{"formula": "Ti₂P₂O₉", "sg": "No. 14", "case": "-0.8% uniaxial deformation along [010]", "xc": "HSE06 hybrid DFT", "lattice parameter a [Å]": 5.170, "b lattice parameter [Å]": 11.05, "c [Å]": 14.54, "density [g/cm^3]": 2.508, "mean nearest-neighbour distance [Å]": 1.582, "minimum first-shell distance around Ti [Å]": 1.700}
{"formula": "NdIr3", "sg": "R-3m", "xc": "r2SCAN meta-GGA", "Nd 5d electron count per atom (filled states)": 2.2, "DOS-weighted average of E − EF over occupied Nd 5d states [eV]": -2.84, "Ir 5d electron count per atom (filled states)": 7.9, "DOS-weighted average of E − EF over occupied Ir 5d states [eV]": -3.03}
{"formula": "TaAu₂ (101̄0)", "sg": "No. 191", "xc": "r²SCAN+rVV10", "surface energy γ [J m-2]": 2.17}
{"formula": "In3Te", "sg": "Imm2", "xc": "r²SCAN+rVV10", "plasma energy [eV]": 5.28, "square root of the mean-square Fermi velocity [×10⁵ m/s]": 9.97, "product of electrical resistivity ρ and carrier mean free path λ [×10⁻¹⁶ Ω m²]": 18.5, "minimum plasma frequency [eV]": 4.41, "Drude plasma energy (maximum over directions) [eV]": 5.99, "ρλ along the most favorable axis [×10⁻¹⁶ Ω m²]": 15.1}
{"formula": "Ca₂BiF", "sg": "No. 14", "case": "Bi monovacancy (V(Bi)), under the most favorable growth conditions for the defect", "xc": "r²SCAN+rVV10 with HSE06 band edges", "formation energy at the VBM for charge state +3 [eV]": 0.43, "formation energy at the VBM for charge state +2 [eV]": 0.21, "formation energy at the VBM for charge state +1 [eV]": 0.66, "formation energy at the VBM for charge state 0 [eV]": 1.95, "formation energy at the VBM for charge state -1 [eV]": 3.60}
{"formula": "film of YF₃(010) on SiGe(110)", "xc": "r²SCAN+rVV10 with HSE06 band edges", "valence-band edge of YF₃ above that of SiGe [eV]": -6.34, "conduction-band edge of YF₃ above that of SiGe [eV]": 2.97}
{"formula": "CuSi₂P₃", "sg": "No. 44", "xc": "r²SCAN+SOC", "remark": "The undoped crystal's own electrons and holes change the coefficient by 10 μV/K or more up to 10²⁰ per cm³ at 300 K, up to 10²⁰ at 600 K and up to 10²⁰ at 900 K, and the second set's often at heavier doping and lower temperature too. Those values, of which some even have their sign reversed, hang on the overlap, and on giving electrons and holes the same relaxation time. r2SCAN can close a real gap. HSE06 gives these bands a gap of 0.27 eV", "300 K thermoelectric power (TEP) without doping [μV/K]": -10, "600 K thermoelectric power (TEP) without doping [μV/K]": -24, "900 K thermoelectric power (TEP) without doping [μV/K]": -39}
{"formula": "ordered In₀.₇₅Al₀.₂₅Sb", "sg": "No. 215", "case": "Sb monovacancy (V(Sb)), under the most favorable growth conditions for the defect", "xc": "r²SCAN+rVV10 with HSE06 band edges", "remark": "further charges may be stable", "formation energy at the VBM for charge state +3 [eV]": 2.56, "formation energy at the VBM for charge state +2 [eV]": 2.61, "formation energy at the VBM for charge state +1 [eV]": 2.14, "formation energy at the VBM for charge state 0 [eV]": 2.57, "formation energy at the VBM for charge state -1 [eV]": 2.90, "formation energy at the VBM for charge state -2 [eV]": 3.87}
{"formula": "Hg₂SIBr", "sg": "No. 12", "xc": "r²SCAN+SOC", "valence-band spin splitting Δv [meV]": 0.00, "coefficient α of the SOC-induced valence-band spin splitting [eV Å]": 0.00, "conduction band spin-splitting energy [meV]": 0.00, "CB spin-splitting coefficient α [eV Å]": 0.00}
{"formula": "CuGa₃As₂Se₂", "sg": "No. 115", "xc": "r²SCAN+rVV10", "computed Eg [eV]": 0.34}
{"formula": "HfNiGe (1 1 0)", "sg": "No. 216", "case": "film 8.2 angstroms in thickness", "xc": "DFT (PBEsol)", "surface electron affinity χ [eV]": 4.05}
{"formula": "AgRuF₆", "sg": "No. 216", "xc": "HSE06 hybrid DFT", "computed Eg [eV]": 3.05}
{"formula": "YMgRhPd", "sg": "No. 216", "xc": "r2SCAN meta-GGA", "remark": "elastically unstable", "elastic modulus c11 [GPa]": 102, "elastic modulus c12 [GPa]": 111, "elastic modulus c44 [GPa]": 40.9}
{"formula": "Zr₂Ge", "sg": "No. 140", "xc": "BLYP", "DOS within ~0.4 eV of EF [states/eV per atom]": 0.601}
{"formula": "Ca2ZnSb2", "sg": "Cmc21", "xc": "r2SCAN meta-GGA", "remark": "signs depend on the cell's orientation", "d33 (SHG) [pm/V]": -123, "d31 (SHG) [pm/V]": -34.6, "d32 (SHG) [pm/V]": -3.45}
{"formula": "Zr₃ON (101̄0)", "sg": "No. 148", "case": "terminated by Zr₃ON over Zr₃ON", "xc": "r2SCAN meta-GGA", "half the trace of the surface stress tensor (tensile positive) [N/m]": 0.4}
{"formula": "interface between Ru₃Os and a-HfO₂", "xc": "r²SCAN with HSE06 band edges", "remark": "a learned potential made the glass; doubtful", "p-type Schottky barrier [eV]": 3.43}
{"formula": "Li₃BO", "sg": "No. 166", "xc": "PBEsol with the coupling to phonons", "Sommerfeld coefficient [mJ/(mol K²)]": 1.05}
{"formula": "AlCrO₃", "sg": "No. 148", "case": "calculated at 300 K", "xc": "r²SCAN+U", "50% thermal conductivity accumulation frequency [cm^-1]": 124, "90% thermal conductivity accumulation frequency [cm^-1]": 304}
{"formula": "zinc-blende InP", "sg": "F-43m", "case": "Fe on In's site", "xc": "r²SCAN+rVV10 with HSE06 band edges", "E_ZPL (hole capture, initial charge -1) [eV]": 0.92, "relaxation energy for hole capture in charge state -1 [eV]": 0.11, "vertical emission energy for radiative hole capture by the -1 state [eV]": 0.81, "full width at half maximum of the emission band at room temperature for hole capture at charge -1 [eV]": 0.18}
{"formula": "Pd₃Te₄", "sg": "No. 166", "xc": "r²SCAN+rVV10", "density [g/cm^3]": 8.46, "energy relative to the most stable decomposition products [meV per atom]": 32, "cohesive energy Ec [eV/atom]": 3.67, "density of states at the Fermi level [per eV per atom]": 0.38}
{"formula": "NaLuPo2", "sg": "R-3m", "xc": "r²SCAN+rVV10", "mh* (ab plane) [m_e]": 0.29, "hole mass parallel to the c-axis [m_e]": 2.2}
{"formula": "InSb₂Se", "sg": "No. 8", "xc": "r²SCAN+rVV10", "colour parameter L*": 79, "a* value": 1, "CIELAB yellow-blue coordinate b*": -3, "C*ab": 3}
{"formula": "ZrNi₄P₂", "sg": "No. 136", "xc": "r2SCAN meta-GGA", "elastic modulus c11 [GPa]": 306, "elastic modulus c12 [GPa]": 150, "elastic modulus c13 [GPa]": 168, "elastic modulus c33 [GPa]": 330, "elastic modulus c44 [GPa]": 105, "elastic modulus c66 [GPa]": 93.7}
{"formula": "CrB(111)/Sc₂Se₃(001) stack", "xc": "r²SCAN+rVV10", "smallest cross-interface atomic separation [Å]": 2.50, "interfacial dipole shift [eV]": 0.56}
{"formula": "Li₂TlSbCl₆", "sg": "No. 148", "xc": "r²SCAN+rVV10", "electron effective mass in the ab plane [m_e]": 1.0, "electron effective mass along c [m_e]": 0.98}
{"formula": "SrScAlTeSe₃", "sg": "No. 39", "xc": "DFT (PBEsol)", "reciprocal of the direction-averaged inverse hole effective mass [m_e]": 0.579, "G_VRH [GPa]": 15.11, "Hill Young's modulus EH [GPa]": 39.01, "νH": 0.291, "longitudinal acoustic velocity (polycrystalline average) [km/s]": 3.417}
{"formula": "Ba₂ScPd₄Sn₃", "sg": "No. 115", "xc": "r2SCAN meta-GGA", "free-carrier plasma energy without interband screening [eV]": 3.17, "lowest bare plasma energy over all polarisations [eV]": 1.73, "energy of the lowest plasmon mode [eV]": 11.56, "plasmonic figure of merit −ε′/ε″ at 633 nm": 0.22, "solar absorptance of an opaque sample [%]": 43, "T_vis of a 10 nm film [%]": 36}
{"formula": "InAlO3", "sg": "Pnma", "case": "holes", "xc": "HSE06+SOC", "maximum PF/τ at room temperature [×10¹⁰ W/(m K² s)]": 21, "maximum PF/τ at 600 K [×10¹⁰ W/(m K² s)]": 36, "maximum PF/τ at 900 K [×10¹⁰ W/(m K² s)]": 40}
{"formula": "In₂SbGaAlAs₅", "sg": "No. 8", "case": "+3% uniaxial deformation along [001]", "xc": "SevenNet-0 (machine-learned potential)", "atomic volume [A^3/atom]": 28.0}
{"formula": "K4FeSb3S8", "sg": "P-1", "xc": "r²SCAN+rVV10", "atomic volume [A^3/atom]": 28.5}
{"formula": "CaBi6V4O20", "sg": "P-1", "case": "Si on V's site, site 2i at 0.34 0.38 0.25", "xc": "r²SCAN with HSE06 band edges", "remark": "further charges may be stable", "(0/1−) CTL above the VBM [eV]": 0.56, "(0/1−) CTL below the CBM [eV]": 3.42}